We ran r²SCAN+rVV10 on trigonal PaS₂ (space group P3̄m1) (remark: the magnetic order is undecided) and found that its total spin moment is 1.00 μB per formula unit.
We ran r²SCAN on orthorhombic zinc orthoarsenite (Zn₃As₂O₆) (space group Pbam) and found that its total spin moment is 0.00 μB per formula unit.